DFT results

Within r2SCAN+rVV10, from the optical spectrum, MgSc4Te4Se in R3m is found to have a free-carrier plasma energy of 2.52 eV.
Within r2SCAN, from the optical spectrum, hexagonal Ta3Ti2Ge3 in P6_3/mcm, #193 is found to have a free-carrier plasma energy of 2.92 eV.
tetragonal Mn2DySi2 in I4/mmm, #139 was studied in r2SCAN, from the optical spectrum, where its free-carrier plasma energy equals 3.33 eV.
orthorhombic La4GeTe3 in Cmmm, #65 (wavelength: 633, thickness: 10) was studied in PBEsol, from the optical spectrum, where its free-carrier plasma energy equals 3.29 eV.